crystal  symmetry  method  remark  result
Be2Si  Fm-3m  TM  -  volume of the unit cell (12 atoms) 143.5 Å³
W2MoSe4Te2  P3m1  rev-vdW-DF2  -  volume of the unit cell (Z = 1) 205.3 Å³; volume per atom 22.81 Å³
CsBiF4  C2  HSE  doubtful: it relaxed to a cell whose proportions differ from the given one's by over 8%  volume of the unit cell (Z = 2) 262.5 Å³
HfZrTiN3  P3m1  r²SCAN  -  volume of the unit cell (Z = 1) 66.51 Å³; volume per atom 11.09 Å³
Cs4BeP2  R-3m  DFT-LDA  -  volume of the unit cell (hexagonal axes, Z = 3) 770.3 Å³
Mn3F8  P-1  r2SCAN+U  -  volume of the unit cell 138.4 Å³; number of formula units Z 1
rhodochrosite (MnCO3)  R-3c  BEEF-vdW  -  volume of the unit cell (hexagonal axes, 30 atoms) 324.6 Å³
VPd2Pt  P4/mmm  DFT-LDA  -  volume of the unit cell 55.75 Å³; number of formula units Z 1
Au2Ag3  Immm  SevenNet-l3i5 (machine-learned potential)  -  volume of the unit cell 180.9 Å³; number of atoms in the cell 10
Ti3Nb  Imm2  GGA-PBE  -  volume of the unit cell (8 atoms) 140.3 Å³; volume per atom 17.54 Å³
Sc2AlN3  P-3m1  GGA-PBEsol  -  volume of the unit cell (6 atoms) 61.42 Å³
SrCa3O4  Pm-3m  PET-OMat-S (machine-learned potential)  -  volume of the unit cell 121.0 Å³; number of atoms in the cell 8; volume per atom 15.13 Å³
Ba2SiSe4  P21/m  r²SCAN  -  volume of the unit cell (Z = 2) 432.0 Å³; volume per atom 30.86 Å³
HfSc3Co2  Fmm2  GGA-PBEsol  -  volume of the unit cell 425.2 Å³; number of atoms in the cell 24
ScHf3N4  P-3m1  r²SCAN  -  volume of the unit cell 92.32 Å³; number of atoms in the cell 8
WTe2  R3m  r2SCAN+rVV10  -  volume of the unit cell (hexagonal axes, Z = 3) 234.2 Å³; volume per atom 26.02 Å³
TaMnIrAl  F-43m  r²SCAN  -  volume of the unit cell 224.5 Å³; number of formula units Z 4
La4Cu2O  I4/mmm  GGA-PBEsol  -  volume of the unit cell (14 atoms) 343.2 Å³; volume per atom 24.52 Å³
Ta3NbTe2  Pmma  r2SCAN+rVV10  -  volume of the unit cell 258.5 Å³; number of formula units Z 2
CuAlF6  P-3  GGA-PBEsol  doubtful  volume of the unit cell (Z = 3) 267.2 Å³
ThSiSe  I4/mmm  MACE-MPA-0 (machine-learned potential)  -  volume of the unit cell 281.1 Å³; number of atoms in the cell 12; volume per atom 23.43 Å³
Hf2Ru  I4/mmm  MACE-MPA-0 (machine-learned potential)  -  volume of the unit cell (6 atoms) 112.1 Å³
RuSi4P4  P1  HSE  -  volume of the unit cell (Z = 1) 149.7 Å³
NaCl-type HfC  -  vdW-DF2  -  volume of the unit cell (8 atoms) 105.4 Å³
LaCuIn3  I4mm  GGA-PBEsol  -  volume of the unit cell (Z = 2) 231.0 Å³
ZrNi2Si2  I4/mmm  SevenNet-l3i5 (machine-learned potential)  -  volume of the unit cell 138.1 Å³; number of formula units Z 2; volume per atom 13.81 Å³
carlinite (Tl2S)  -  OFR2  -  volume of the unit cell (hexagonal axes) 2342 Å³; number of formula units Z 27
LiCrF4  P3  r²SCAN  -  volume of the unit cell (Z = 3) 187.9 Å³
tetragonal spinel LiZnNbO4  -  r2SCANh  -  volume of the unit cell (28 atoms) 306.6 Å³
HfAuN  R-3m  GGA-PBEsol  -  volume of the unit cell (hexagonal axes) 286.8 Å³; number of formula units Z 6
Ag2MgO2  Aem2  r²SCAN  -  volume of the unit cell (Z = 32) 2184 Å³
Pt2Si  I4/mmm  GGA-PBEsol  -  volume of the unit cell (6 atoms) 91.75 Å³